DFT results

- Pd2Cu5Au2 (C2/m): DFT (r2SCAN) states at the Fermi level 0.29 per eV per atom
- I4/mmm Sr2ZnN2(001) on P63/mmc MoS2(0001): r2SCAN+rVV10 work of separation 0.73 J/m², shortest distance across 3.18 Å, interface dipole -2.91 eV
- CaAs2O4 (P4_2/mbc, #135): hybrid DFT (HSE06) calculated band gap 3.67 eV
- Y3PdZn2 (P4/mmm, #123): AM05 volume 21.5 Å³ per atom
- CaLa4Y3Te8 (R-3m): r2SCAN+rVV10 unscreened plasma energy of free electrons 4.19 eV, least unscreened plasma energy over polarisations 4.09 eV, lowest plasmon 14.99 eV, plasmonic quality −ε1/ε2 at 633 nm 0.15, sunlight absorbed by an opaque piece 52 %, daylight through a 10 nm film 77 %
- Cs2AmBr5 (Pnma): r2SCAN+rVV10 electrons per atom (filled shells, Cs 5p) 6.0, band centre from the valence band top (filled shells, Cs 5p) -7.56 eV, electrons per atom (filled shells, Am 6d) 1.9, electrons per atom (filled shells, Am 5f) 6.3, band centre from the valence band top (filled shells, Am 5f) -0.84 eV, electrons per atom (filled shells, Br 4p) 5.5
- CoGaSn (F-43m, #216), Al_Ga, 1 in 8: revTPSS density of states within about 0.4 eV of the Fermi level 0.692 states/eV per atom
- InGaAlP3 (Cc), (010) surface, 5.9 Å film: v2-sregTM surface ionization energy 5.45 eV
- ScMgNiPd (F-43m): DFT (r2SCAN) nearest neighbours (Mg–Ni) 2.74 Å, nearest neighbours (Sc–Ni) 2.74 Å, nearest neighbours (Sc–Pd) 2.74 Å
- In2Sn2O7 (Fd-3m, #227): DFT (r2SCAN) elastic constant (C11) 352 GPa, elastic constant (C12) 105 GPa, elastic constant (C44) 60.5 GPa
- Pt6Zn5Ge (Immm, #71): DFT (r2SCAN) energy of formation -0.52 eV per atom
- Zn2SiTe4 (I-42m, #121), (100) slab: DFT (r2SCAN) surface energy 0.30 J/m²
- Ni12Pt3Al (P4/mmm, #123): r2SCAN with spin–orbit coupling spin magnetisation 0.56 T
- Zn2P3Cl (C2/c, #15): DFT (r2SCAN) nearest neighbours (P–P) 2.19 Å, nearest neighbours (Zn–P) 2.35 Å, nearest neighbours (Zn–Cl) 2.43 Å
- non-crystalline In26Zn8.9Sn5.7O59.3: r2SCAN+rVV10 (remark: a learned potential made the glass) mean Born charge (In) 3.26 e, mean Born charge (O) -2.14 e, mean Born charge (Sn) 3.98 e, mean Born charge (Zn) 2.17 e
- MgRh2Ir (Imm2, #44): DFT (r2SCAN) electrons per atom (filled shells, Rh 4d) 8.3, band centre from the Fermi level (filled shells, Rh 4d) -2.85 eV, electrons per atom (filled shells, Ir 5d) 8.1, band centre from the Fermi level (filled shells, Ir 5d) -3.17 eV
- Zn2SiSe4 (I-42m, #121): DFT (r2SCAN) mean electron mass 0.23 electron masses
- In2NSb (R3m, #160): hybrid DFT (HSE06) volume 22.4 Å³ per atom
- CaCu5-type YFe5: DFT (r2SCAN) elastic constant (C11) 177 GPa, elastic constant (C12) 72.6 GPa, elastic constant (C13) 89.5 GPa, elastic constant (C33) 229 GPa, elastic constant (C44) 71.2 GPa
- CoNi9Rh2 (P4/mmm, #123): DFT (r2SCAN) electrons per atom (filled shells, Co 3d) 7.7, band centre from the Fermi level (filled shells, Co 3d) -3.06 eV, electrons per atom (filled shells, Ni 3d) 8.8, band centre from the Fermi level (filled shells, Ni 3d) -2.42 eV, electrons per atom (filled shells, Rh 4d) 8.4, band centre from the Fermi level (filled shells, Rh 4d) -3.07 eV
- Rb4CaZn3F12 (Im-3m, #229): r2SCAN shifted to the HSE06 gap onset of direct absorption at 10 per μm 8.66 eV, direct absorption at 589 nm 0.00 per μm, efficiency of an ideal solar cell 0.5 μm thick by direct absorption 0.0 %
- GaSiAsS (P3m1, #156), at 300 K: r2SCAN+rVV10 lattice thermal conductivity 31 W/(m K), isotopically pure lattice thermal conductivity 33 W/(m K), lattice thermal conductivity in 100 nm grains 13 W/(m K), lattice thermal diffusivity 19 mm²/s, isochoric heat capacity 1.63 MJ/(m³ K), heat capacity weighted anharmonic linewidth percent of frequency 0.51
- Ca7Y (Fm-3m): DFT (r2SCAN) mean Bader basin volume (Ca) 29.9 Å³, mean Bader basin volume (Y) 122.8 Å³
- Mo2W5 (R-3m, #166), on the lattice of Ti2W5: r2SCAN+SOC calculated band gap 0.00 eV